DFT results

At the r2SCAN level, orthorhombic MgGeN$_2$ shows a κ$_L$ along a at 300 K (BTE, r2SCAN) of 62.63 W/m-K, a lattice thermal cond. κ$_{latt}$ ∥ b (T = 300 K, r2SCAN, Boltzmann eq.) of 66.15 W/m-K, a lattice contribution to the c-axis thermal conductivity at 300 K from Boltzmann transport theory at the r2SCAN level of 67.66 W/m-K, a mean free path above which phonons carry half of the heat at 300 K (Boltzmann transport, r²SCAN) of 281.6 nm, an average lattice thermal conductivity κ$_L$ at 300 K without isotope scattering (Boltzmann transport equation, r2SCAN) of 72.29 W/m-K and a r2SCAN BTE 4ph share of heat-carrying phonon scattering at T = 300 K of 2.0 %.

At the r2SCAN level, Mg$_2$CdTe$_3$ (space group #9) shows a κ$_L$ along a at 300 K (BTE, r2SCAN) of 5.13 W/m-K, a lattice thermal cond. κ$_{latt}$ ∥ b (T = 300 K, r2SCAN, Boltzmann eq.) of 4.70 W/m-K, a lattice contribution to the c-axis thermal conductivity at 300 K from Boltzmann transport theory at the r2SCAN level of 5.28 W/m-K, a mean free path above which phonons carry half of the heat at 300 K (Boltzmann transport, r²SCAN) of 169.3 nm, an average lattice thermal conductivity κ$_L$ at 300 K without isotope scattering (Boltzmann transport equation, r2SCAN) of 5.05 W/m-K and a r2SCAN BTE 4ph share of heat-carrying phonon scattering at T = 300 K of 17.5 %.

According to r2SCAN, Zn$_4$Ta$_2$O$_9$ (space group #165) has a κ$_L$ along a at 300 K (BTE, r2SCAN) of 2.91 W/m-K, a lattice thermal cond. κ$_{latt}$ ∥ b (T = 300 K, r2SCAN, Boltzmann eq.) of 2.91 W/m-K, a lattice contribution to the c-axis thermal conductivity at 300 K from Boltzmann transport theory at the r2SCAN level of 3.10 W/m-K, a mean free path above which phonons carry half of the heat at 300 K (Boltzmann transport, r²SCAN) of 23.1 nm, an average lattice thermal conductivity κ$_L$ at 300 K without isotope scattering (Boltzmann transport equation, r2SCAN) of 3.01 W/m-K and a r2SCAN BTE 4ph share of heat-carrying phonon scattering at T = 300 K of 14.1 %.

According to r2SCAN+rVV10, CaCdSeS (space group #156) has a κ$_L$ along a at 300 K (BTE, r2SCAN) of 3.96 W/m-K, a lattice thermal cond. κ$_{latt}$ ∥ b (T = 300 K, r2SCAN, Boltzmann eq.) of 3.96 W/m-K, a lattice contribution to the c-axis thermal conductivity at 300 K from Boltzmann transport theory at the r2SCAN level of 2.71 W/m-K, a mean free path above which phonons carry half of the heat at 300 K (Boltzmann transport, r²SCAN) of 17.1 nm, an average lattice thermal conductivity κ$_L$ at 300 K without isotope scattering (Boltzmann transport equation, r2SCAN) of 3.58 W/m-K and a r2SCAN BTE 4ph share of heat-carrying phonon scattering at T = 300 K of 15.1 %.

According to r2SCAN, MgP$_2$ (space group #33) has a κ$_L$ along a at 300 K (BTE, r2SCAN) of 10.81 W/m-K, a lattice thermal cond. κ$_{latt}$ ∥ b (T = 300 K, r2SCAN, Boltzmann eq.) of 11.89 W/m-K, a lattice contribution to the c-axis thermal conductivity at 300 K from Boltzmann transport theory at the r2SCAN level of 14.98 W/m-K, a mean free path above which phonons carry half of the heat at 300 K (Boltzmann transport, r²SCAN) of 128.4 nm, an average lattice thermal conductivity κ$_L$ at 300 K without isotope scattering (Boltzmann transport equation, r2SCAN) of 12.68 W/m-K and a r2SCAN BTE 4ph share of heat-carrying phonon scattering at T = 300 K of 7.5 %.

According to r2SCAN+rVV10, Ga4SnSb2Te (space group I-42m) has a κ$_L$ along a at 300 K (BTE, r2SCAN) of 14.89 W/m-K, a lattice thermal cond. κ$_{latt}$ ∥ b (T = 300 K, r2SCAN, Boltzmann eq.) of 14.89 W/m-K, a lattice contribution to the c-axis thermal conductivity at 300 K from Boltzmann transport theory at the r2SCAN level of 13.39 W/m-K, a mean free path above which phonons carry half of the heat at 300 K (Boltzmann transport, r²SCAN) of 192.9 nm, an average lattice thermal conductivity κ$_L$ at 300 K without isotope scattering (Boltzmann transport equation, r2SCAN) of 14.65 W/m-K and a r2SCAN BTE 4ph share of heat-carrying phonon scattering at T = 300 K of 13.0 %.

At the r2SCAN level, KNaGeO3 (space group Pna21) shows a κ$_L$ along a at 300 K (BTE, r2SCAN) of 1.57 W/m-K, a lattice thermal cond. κ$_{latt}$ ∥ b (T = 300 K, r2SCAN, Boltzmann eq.) of 1.38 W/m-K, a lattice contribution to the c-axis thermal conductivity at 300 K from Boltzmann transport theory at the r2SCAN level of 1.66 W/m-K, a mean free path above which phonons carry half of the heat at 300 K (Boltzmann transport, r²SCAN) of 9.5 nm, an average lattice thermal conductivity κ$_L$ at 300 K without isotope scattering (Boltzmann transport equation, r2SCAN) of 1.55 W/m-K and a r2SCAN BTE 4ph share of heat-carrying phonon scattering at T = 300 K of 16.0 %.